Computed values

r²SCAN gives rock salt scandium monoantimonide a calculated bandgap of 0.00 eV. HSE06 predicts that Bi2O3Pb3 (P2_1/m) has a calculated bandgap of 0.18 eV. r²SCAN gives Al2PbS4 (Cccm) a calculated bandgap of 3.04 eV. HSE06 predicts that CaLaCuS3 (Pmmn) has a calculated bandgap of 0.82 eV.